DFT results

| Formula | Space group | System | Theory | Result |
|---|---|---|---|---|
| Ti3SiO | Cmcm | - | r2SCAN meta-GGA | ρ(300 K) for 8 nm × 8 nm wire (r2SCAN, SOC-corrected where applicable) 35.8 uOhm cm; τ_Drude (300 K, r2SCAN, SOC-corrected where applicable) 17.3 fs; Ziman resistivity ρe-ph at T = 77 K (r²SCAN plus SOC correction, if any) 2.30 uOhm cm; unscreened plasma frequency ωp from the r²SCAN functional 3.07 eV; d ln ρe-ph/dT at T = 300 K (r2SCAN, SOC-corrected where applicable) 0.425 % per K; maximum-to-minimum directional resistivity ratio from r2SCAN with any spin-orbit coupling correction 2.64 |
| CoBe4Al | P-6m2 | spin-orbit: if heavy | r2SCAN meta-GGA | ρ(300 K) for 8 nm × 8 nm wire (r2SCAN, SOC-corrected where applicable) 74.5 uOhm cm |